LaMg3Sb3 (P6_3/mmc) | r2SCAN+rVV10 | conventional cell volume (14 atoms): 432.0 Å³
PdNiSn2 (Pmc2_1) | DFT (PBE) | conventional cell volume: 148.9 Å³ | number of atoms in the cell: 8
CdSnGe2O4 (I4mm) | DFT-LDA | conventional cell volume (16 atoms): 237.0 Å³ | volume per atom: 14.81 Å³
AgCo2NiF8 (Cmmm) | r2SCAN meta-GGA (remark: not the ground state) | conventional cell volume: 293.0 Å³ | number of formula units Z: 2 | volume per atom: 12.21 Å³